compound; space group; functional; remark; total spin moment [μB/formula unit]
monoclinic O6 Ta1 Ti1 Y1; Cm, #8; r²SCAN; -; 0.00
tetragonal Al8 Fe4 Gd1; I4/mmm, #139; GGA-PBEsol; other calculations of this phase find no net moment; 12.17
monoclinic Mn2 O6 V1; P21/c, #14; r2SCAN+U; -; 0.00
rhombohedral Cu1 Fe1 O6 Sb2; R3, #146; LDA+U; another spin order may be lower; 5.0
orthorhombic Ba2 Ce1 In1 S5; Cmc21, #36; r2SCAN+rVV10; -; 0.00
YNbPt6; P4/mmm; r²SCAN; -; 0.00
monoclinic As4 Ga1 In1 Mn3; P21/m, #11; r2SCAN+rVV10; the magnetic order is undecided; 10.74
KTeO3; Fm-3m; r²SCAN; -; 0.00
SrNi7Al16O32; C2; r2SCAN+U; -; 2.00
monoclinic Al5 Cr2 Cu4 In3; C2, #5; GGA-PBEsol; another spin order may be lower; 5.90
orthorhombic Li1 Mn1 S4 Sn1; Imma, #74; GGA-PBE; -; 2.01
orthorhombic Fe1 Pt1; Pmma, #51; GGA-PBEsol; -; 0.00
Ru5Ni3Ir3Co; Imm2; r²SCAN; another spin order may be lower; 4.50
hexagonal F2 Np1 O1; P63mc, #186; r2SCAN+rVV10; -; 3.0
tetragonal Cu2 O7 Sr3; I4/mmm, #139; r²SCAN; -; 0.26
tetragonal Ge2 Ni1 Pd2 V1; P-4m2, #115; r²SCAN; another spin order may be lower; 2.70
monoclinic I6 In1 Ni1 Tl1; C2/c, #15; r2SCAN+U; -; 0.00
tetragonal Au1 Br1 Cl2 Rb1; P4/m, #83; r2SCAN+rVV10; -; 0.00
wüstite (FeO); -; vdW-DF2; in its own antiferromagnetic order; 0.00
tetragonal Cl4 Hg1 Sr1; I41/a, #88; r²SCAN; -; 0.00
tetragonal Mg1 Mn1 Ni1 O4; P4122, #91; r2SCAN+U; -; 1.00
rhombohedral Br6 Ir1 Mn1; R-3, #148; HISS; -; 1.00
CoRu2Ni2; I4mm; HSE12; "doubtful; another spin order may be lower"; 7.31
monoclinic S3 Se1 Zn2; P21, #4; r²SCAN; -; 0.00
tetragonal Cl6 In1 Pu1 Sn1; P42nm, #102; r2SCAN+U; -; 5.00
orthorhombic La1 Na1 O6 Ti2; Cmmm, #65; r²SCAN; -; 0.00
N-phase NaNbO3; -; r2SCANh; -; 0.00
trigonal Fe2 O8 Si2 Sr1; P-3, #147; r²SCAN; -; 0.00
orthorhombic F4 Li7 Nb1 O4; Fmm2, #42; r²SCAN; -; 0.00
tetragonal As2 Co1 La1 Ni1; I-4m2, #119; HSE; other calculations of this phase find no net moment; 1.92
half-Heusler MnNiSb; -; r²SCAN; -; 4.06
cubic Pd3 S4 Yb1; Pm-3n, #223; r²SCAN; the magnetic order is undecided; 0.4